With r2SCAN, we obtain for indium aluminum oxide (InAlO2) in R-3m a magnetic moment of 0.00 μB per formula unit.
With r2SCAN+rVV10, we obtain for magnesium indium tin arsenide (MgIn2SnAs4) in I-42m a net moment of 0.00 μB/formula unit.
Calculations on barium silver titanium selenide (BaAg2TiSe4) in Ama2 with r2SCAN yield a total magnetic moment of 0.00 μB per formula unit.
With PBEsol, we obtain for scandium copper manganese germanide (ScCuMnGe2) in I-4m2 (remark: another spin order may be lower) a net magnetic moment per f.u. of 2.87 μ_B.